{"formula": "TaNbV2C3", "sg": "R3m", "xc": "MS-PBEl", "near-Fermi-level density of states (DOS, window half-width ≈ 0.2 eV) [states/eV per atom]": 0.524}
{"formula": "film of Mo(110) on rock salt-structured LiF(110)", "xc": "r2SCAN+rVV10", "remark": "this method failed a lab check: a work of adhesion's change between two substrates", "interface separation energy [J m⁻²]": 0.71, "W_ad (capped at 2γ_metal) [J m⁻²]": 0.71, "equilibrium contact angle [degrees]": 142}
{"formula": "Rb3La3ZrTe8", "sg": "R-3m", "xc": "r2SCAN+rVV10", "E_above_hull [meV atom⁻¹]": 43, "cohesion energy [eV/atom]": 4.31, "ρ [g cm⁻³]": 4.77, "E_form (SOC) [eV/atom]": -1.558}
{"formula": "scheelite-type UGeO4", "xc": "r2SCAN+U", "elastic constant C11 [GPa]": 305, "elastic constant C12 [GPa]": 171, "elastic constant C13 [GPa]": 129, "elastic constant C33 [GPa]": 256, "elastic constant C44 [GPa]": 68.9, "elastic constant C66 [GPa]": 92.1}
{"formula": "BaPtPb", "sg": "P2_13", "xc": "WC", "remark": "doubtful: the average over energy may be far from the value at the Fermi level itself, and can even change the other way", "near-Fermi-level density of states (DOS, window half-width ≈ 0.4 eV) [states/eV per atom]": 0.412}
{"formula": "LiTl2GdCl6", "sg": "P-1", "xc": "r2SCAN+rVV10", "mean Bader basin volume V_Bader of Li [Å^3]": 3.6, "mean Bader basin volume V_Bader of Tl [Å^3]": 31.6, "mean Bader basin volume V_Bader of Gd [Å^3]": 15.7, "mean Bader basin volume V_Bader of Cl [Å^3]": 30.3}
{"formula": "BiAlH6", "sg": "Fm-3m", "xc": "r2SCAN meta-GGA", "ΔE_f [eV/atom]": 0.30}
{"formula": "Y2TiIr3Si4", "sg": "P-4m2", "xc": "r2SCAN meta-GGA", "remark": "metallic, and in good metals electrons carry most of the heat", "ratio of bulk modulus to shear modulus": 3.98, "longitudinal wave speed c_L [km/s]": 5.02, "transverse acoustic velocity [km/s]": 2.18, "average sound velocity [km/s]": 2.46, "Θ_D [K]": 284, "minimum lattice thermal conductivity [W/(m K)]": 0.79}
{"formula": "BaAg2InGe", "sg": "Imm2", "xc": "r2SCAN meta-GGA", "elastic constant C11 [GPa]": 91.1, "elastic constant C12 [GPa]": 19.1, "elastic constant C13 [GPa]": 46.3, "elastic constant C22 [GPa]": 98.6, "elastic constant C23 [GPa]": 41.0, "elastic constant C33 [GPa]": 84.4}
{"formula": "Mg6CdZnO8", "sg": "P4/mmm", "case": "hole carriers", "xc": "HSE06 with spin–orbit coupling", "thermoelectric power (TEP) at 900 K with doping of 1e+18 per cubic centimetre [μV K⁻¹]": 607, "thermoelectric power (TEP) at 900 K with doping of 1e+19 per cubic centimetre [μV K⁻¹]": 409, "thermoelectric power (TEP) at 900 K with doping of 1e+20 per cubic centimetre [μV K⁻¹]": 212, "thermoelectric power (TEP) at 900 K with doping of 1e+21 per cubic centimetre [μV K⁻¹]": 69}
{"formula": "AgSn2Sb3", "sg": "Cc", "xc": "mTASK", "near-Fermi-level density of states (DOS, window half-width ≈ 0.4 eV) [states/eV per atom]": 0.072}
{"formula": "chalcopyrite BeSnP2", "case": "carriers: electrons", "xc": "a thermal average over PBEsol's bands (fitted to HSE06's, with spin-orbit coupling)", "HSE06 conductivity effective mass of electrons [m_0]": 0.342}
{"formula": "Cu2CdGeSe2S2", "sg": "Fmm2", "xc": "r2SCAN meta-GGA", "electron Fröhlich parameter α_e": 0.175, "e⁻ polaron binding energy [meV]": 4.7, "m*_pol (electron) [m_0]": 0.10, "hole Fröhlich coupling constant": 0.501, "hole polaron stabilization energy [meV]": 13, "average LO phonon energy [meV]": 27}
{"formula": "orthorhombic perovskite CaVO3", "xc": "r2SCAN+U", "G [GPa]": 100, "E [GPa]": 255}
{"formula": "Ca(H2PO2)2", "sg": "C2/c", "xc": "r2SCAN+rVV10", "CBM effective mass [m_0]": 2.70}
{"formula": "Cr2HfO8", "sg": "Cmcm", "xc": "r2SCAN+rVV10", "magnetization M [μ_B/atom]": 0.00}
{"formula": "SrPd2Sn2", "sg": "C2/m", "xc": "r2SCAN meta-GGA", "elastic constant C44 [GPa]": 15.8, "elastic constant C55 [GPa]": 26.0, "elastic constant C66 [GPa]": 18.3, "elastic constant C15 [GPa]": 7.3, "elastic constant C25 [GPa]": -9.8, "elastic constant C35 [GPa]": -2.2}
{"formula": "InIr2Te3", "sg": "P-3m1", "xc": "HSE06 hybrid DFT", "theoretical E_g [eV]": 0.00}
{"formula": "SrGeSe2", "sg": "C2/c", "xc": "r2SCAN+rVV10", "elastic constant C11 [GPa]": 58.9, "elastic constant C12 [GPa]": 39.2, "elastic constant C13 [GPa]": 10.6, "elastic constant C22 [GPa]": 49.8, "elastic constant C23 [GPa]": 6.0, "elastic constant C33 [GPa]": 106}
{"formula": "SrHPO3·H2O", "sg": "P2_1/c", "xc": "r2SCAN+rVV10", "elastic constant C44 [GPa]": 16.4, "elastic constant C55 [GPa]": 26.8, "elastic constant C66 [GPa]": 3.3, "elastic constant C15 [GPa]": 2.5, "elastic constant C25 [GPa]": -9.7, "elastic constant C35 [GPa]": 5.7}
{"formula": "SrPd", "sg": "Pm-3m", "case": "spin-orbit: if heavy", "xc": "anisotropic Eliashberg theory in r2SCAN", "anisotropic Migdal–Eliashberg critical temperature T_c (r²SCAN, SOC-corrected where applicable) [K]": 0.0}
{"formula": "YAlO3", "sg": "P2_1/m", "xc": "r2SCAN meta-GGA", "CBM effective mass [m_0]": 0.48}
{"formula": "Ca0.9Si0.1O1.1/4H-SiC gate stack", "xc": "dielectric-dependent PBE0", "remark": "a learned potential made the glass", "theoretical insulator band gap [eV]": 5.271}
{"formula": "delafossite CoPdO2", "xc": "r2SCAN+U", "thermal expansion coefficient along the a axis at 300 K [ppm/K]": 7.0, "coefficient of linear thermal expansion (CLTE) parallel to b at 300 K [ppm/K]": 7.0, "c-axis CTE at 300 K [ppm/K]": 3.9}